With HSE06 + spin-orbit coupling, we obtain for gallium antimonide/GaSb0.8125As0.1875 on InAs(001) an electron barrier from the first layer into the second of -0.243 eV, a hole barrier from the first layer into the second of 0.055 eV, a theoretical first layer's gap of 0.610 eV and a theoretical second layer's gap of 0.422 eV.
Calculations on Cs2CaTa2O7 (I4/mmm) with r2SCAN shifted to the HSE06 gap yield a refractive index at long wavelengths of 1.97, an electronic permittivity of 3.88, a refractive index at 589 nm of 2.01, a birefringence at long wavelengths of 0.047, a birefringence at 589 nm of 0.047 and a Abbe number of 33.
Calculations on Li2HgSnS2Te2 (C2) (+5.4% shear strain between [010] and [001]) with PBEsol yield a theoretical smallest direct gap of 0.998 eV.
With r2SCAN+rVV10 with HSE06 band edges, we obtain for the Fm-3m platinum(111)/F-43m indium phosphide (111)B contact (remark: this method failed a lab check: a barrier's change between two metals on one substrate) an electron barrier of 0.110 eV and a hole barrier of 1.27 eV. When Pt on InP is measured, the Schottky barrier for electrons is 0.54 eV (300 K, n-type) and the Schottky barrier for holes is 0.72 eV ((100) face, p-type, in air).
With r2SCAN, we obtain for U2PN2 (#164) a magnetisation of 0.42 T and a spin polarisation at Fermi level of 100 %.
Calculations on orthorhombic YF3 (Pnma) (at 300 K) with r2SCAN yield a lattice thermal conductivity of 4.4 W/(m K), an isotopically pure lattice thermal conductivity of 4.4 W/(m K), a lattice thermal conductivity in 100 nm grains of 3.6 W/(m K), a lattice thermal diffusivity of 1.5 mm²/s, an isochoric heat capacity of 2.96 MJ/(m³ K) and a heat capacity weighted anharmonic linewidth percent of frequency of 2.5.
With r2SCAN, we obtain for V3Cr2Ru (P4/mmm) a states at the Fermi level of 0.44 per eV per atom.
With r2SCAN, we obtain for CeNi4B (#191) a states at the Fermi level of 0.78 per eV per atom.
With r2SCAN, we obtain for Ca3Mg2Ni7 (#166) a formation energy of -0.1 eV/atom.
Calculations on K2PbBr6 (#87) with LAK yield a theoretical smallest direct gap of 0.939 eV.
Calculations on RbK3F4 (Cmmm) with r2SCAN + spin-orbit coupling yield a r2SCAN gap with the coupling of 6.68 eV.
Calculations on Sr4GaTaO8 (Cmmm) with r2SCAN yield a vibrational free energy (50 K) of 54 meV/atom, a vibrational free energy (100 K) of 52 meV/atom, a vibrational free energy (200 K) of 40 meV/atom, a vibrational free energy (298 K) of 19 meV/atom, a vibrational free energy (600 K) of -83 meV/atom and a vibrational free energy (1000 K) of -276 meV/atom.
Calculations on NaLiAgBi (#216) with PBEsol yield a density of 6.878 g/cm³, a mean distance to the nearest neighbour of 3.007 Å, a lattice constant a of 6.944 Å and a mean distance from the Bi site to its 8 nearest neighbours of 3.007 Å.
With r2SCAN+rVV10, we obtain for Pb2HfS4 (#55) a hole mass (along a) of 0.22 m_e, a hole mass (along b) of 0.45 m_e and a hole mass (along c) of 0.46 m_e.
Calculations on C15 HfW2 (#227) with r2SCAN yield a formation energy of -0.2 eV/atom.
Calculations on the H_i defect in KMg2BiTe (#58) with the study of a defect (r2SCAN, against HSE06's band edges) yield a defect's formation energy in mid-gap, under the growth that favours it of 1.52 eV.